Computed values

* In5P3As2 [C2]: r2SCAN+SOC unit cell volume 535.6 Å³, number of formula units Z 2
* Sc4Al2As5Se [P1]: r²SCAN unit cell volume 240.7 Å³, number of formula units Z 1
* YAgS2 [P-42_1m]: r2SCAN+D3(BJ) unit cell volume (8 atoms) 172.1 Å³
* Ta2Nb5Ir [I4/mmm]: r²SCAN unit cell volume (16 atoms) 277.8 Å³
* wurtzite cadmium telluride: GGA-PBE unit cell volume (4 atoms) 145.1 Å³
* WMoNi2P4 [Pmmn]: r²SCAN unit cell volume 214.4 Å³, number of atoms in the cell 16
* Zn2Al [Cmmm]: r²SCAN unit cell volume 180.4 Å³, number of formula units Z 4
* HfRh2Zn [Immm]: HSE12 unit cell volume (8 atoms) 120.6 Å³, volume per atom 15.07 Å³
* K3InBr4 [I4/mmm]: r²SCAN unit cell volume (Z = 2) 578.6 Å³
* LiNiCrF6 [P4_2nm]: r2SCAN+U unit cell volume (Z = 2) 192.1 Å³
* Hf2O [P-3m1]: GGA-PBEsol unit cell volume (Z = 1) 44.77 Å³, volume per atom 14.92 Å³
* CaSnSe2 [R-3m]: r2SCAN+rVV10 unit cell volume (hexagonal axes, 12 atoms) 321.4 Å³
* beta-AlCo: EAM (force field) unit cell volume (2 atoms) 26.15 Å³
* NaLiHgSiSe4 [I-4]: r²SCAN unit cell volume 417.8 Å³, number of formula units Z 2
* Cu2SeS3 [Pm]: r²SCAN unit cell volume (6 atoms) 103.1 Å³
* Co2In2Cu [R3m]: MACE-MPA-0 (machine-learned potential) unit cell volume (hexagonal axes, Z = 3) 236.8 Å³
* Ga2As2Se3Te3 [P2/m]: r²SCAN unit cell volume (10 atoms) 259.6 Å³, volume per atom 25.96 Å³
* K4Ag2SbBi [Amm2]: DFT-LDA unit cell volume 499.4 Å³, number of formula units Z 2, volume per atom 31.21 Å³
* Y2TeSe [P4mm]: optB88-vdW unit cell volume 107.8 Å³, number of formula units Z 1
* TaMoN [P4/nmm]: GGA-PBE unit cell volume (Z = 2) 74.94 Å³, volume per atom 12.49 Å³
* SnGeSe2 [R-3m]: MACE-MPA-0 (machine-learned potential) unit cell volume (hexagonal axes) 300.3 Å³, number of formula units Z 3
* CmSeBr [P2_1/c]: r2SCAN+rVV10 unit cell volume 352.4 Å³, number of atoms in the cell 12
* InGa3S2Se4 [Cm]: GGA-PBEsol unit cell volume 571.9 Å³, number of formula units Z 2
* MgYNO [P4/mmm]: PET-OMAD-S (machine-learned potential) unit cell volume 49.98 Å³, number of formula units Z 1
* AlPb2TaO6 [Amm2]: r2SCAN+rVV10 unit cell volume (Z = 2) 242.6 Å³
* CaMg6Zn2 [P4/mmm]: r²SCAN unit cell volume 202.3 Å³, number of atoms in the cell 9
* TiMoH4 [P4/mmm]: GGA-PBEsol unit cell volume 41.64 Å³, number of formula units Z 1, volume per atom 6.940 Å³
* HfTiNbN3 [P-3m1]: r²SCAN unit cell volume (12 atoms) 127.4 Å³
* Ti2PdNiSi4 [Pm]: PET-OMat-S (machine-learned potential) unit cell volume 115.5 Å³, number of formula units Z 1
* GeSi3O8 [P-4]: GGA-PBE unit cell volume 186.9 Å³, number of formula units Z 1
* Sr2PbNbO6 [P4/mmm]: SevenNet-l3i5 (machine-learned potential) unit cell volume 152.3 Å³, number of atoms in the cell 10, volume per atom 15.23 Å³
* AgAuZnSiSe4 [I-4]: GGA-PBEsol unit cell volume 375.4 Å³, number of formula units Z 2